DFT results

| compound | functional | interface energy [J/m²] |
|---|---|---|
| tantalum trialuminide on a zinc oxide (10-10) substrate | r²SCAN | -2.28 |
| Ti2AlN on In2AsP(001) | r²SCAN | -0.67 |
| Au2Ga on a silicon (001) substrate | r²SCAN | 0.55 |
| magnesium on a cadmium telluride (110) substrate | r²SCAN | -0.383 |
| Er3Si5 on a β-Ga2O3 (001) substrate | r²SCAN | -2.40 |
| platinum dialuminide on a diamond (001) substrate | r²SCAN | 4.31 |
| Hf5Si3 on a silicon (111) substrate, with B segregated at the interface | r²SCAN | 0.56 |
| tin on a germanium (111) substrate | r²SCAN | 0.346 |
| WNi4 on H-terminated diamond(110) | r²SCAN | 1.74 |
| strontium monosilicide on a gallium nitride (0001) substrate | r²SCAN | 0.71 |
| Cu on InAs(001) | r²SCAN | 1.03 |
| WIr3 on an InGaAs2 (110) substrate | r²SCAN | 1.22 |